DFT results

Formula  Space group  Theory  Energy above hull [meV/atom]  Density [g/cm³]
ZnMoF6  P-31c  r2SCAN+U  6  4.45